First-principles data

r2SCAN meta-GGA predicts that Sr₂CdAsSb [Cmc2₁, No. 36] has a reciprocal of the direction-averaged inverse hole effective mass of 0.348 m_e.
DFT (PBEsol) gives Au₂TiF₆ (gold titanium fluoride) [P3̄1m, No. 162] (remark: doubtful) a reciprocal of the direction-averaged inverse hole effective mass of 2.542 m_e.
DFT (PBEsol) gives TlAlPAs [Cm, No. 8] (remark: doubtful: the gap is so narrow that the bands may be inverted) a reciprocal of the direction-averaged inverse hole effective mass of 0.070 m_e.
vdW-DF2 gives ordered CdS₀.₂Se₀.₈ [I4̄, No. 82] a reciprocal of the direction-averaged inverse hole effective mass of 0.170 m_e.
DFT-LDA gives HfSi₂GeO₈ [Cmmm, No. 65] a reciprocal of the direction-averaged inverse hole effective mass of 1.541 m_e.
WC predicts that YNaPb2S4 [P2/m] has a reciprocal of the direction-averaged inverse hole effective mass of 0.402 m_e.
DFT (PBEsol) gives Mg₅HgS₄Te₂ [P3m1, No. 156] a reciprocal of the direction-averaged inverse hole effective mass of 0.445 m_e, a shear modulus (VRH average) of 13.93 GPa, a Hill-averaged Young's modulus of 38.13 GPa, an elastic stiffness constant C11 of 70.57 GPa and an elastic stiffness constant C12 of 40.21 GPa.
r2SCAN meta-GGA gives Rb₂NaInBr₄ (rubidium sodium indium bromide) [P2/m, No. 10] (remark: doubtful) a reciprocal of the direction-averaged inverse hole effective mass of 1.415 m_e.
r²SCAN+rVV10 predicts that strontium yttrate (SrY₂O₄) [Cmcm, No. 63] (remark: doubtful) has a reciprocal of the direction-averaged inverse hole effective mass of 1.474 m_e.
MN15-L predicts that Y2Se3 [P-3m1] has a reciprocal of the direction-averaged inverse hole effective mass of 0.329 m_e and a median optical transition energy of 5.171 eV.
r2SCAN meta-GGA gives beta-CuCNS [P6₃mc, No. 186] (+2.25% shear deformation between [0001] and [112̄0]) a reciprocal of the direction-averaged inverse hole effective mass of 0.790 m_e, a strain energy per atom of 0.210 meV/atom and a shearing stress (τ) of 0.183 GPa.
rVV10 gives C₁₆H₆Cl₂N₄ [P2₁/c, No. 14] (at 1.5 gigapascals) a reciprocal of the direction-averaged inverse hole effective mass of 2.316 m_e.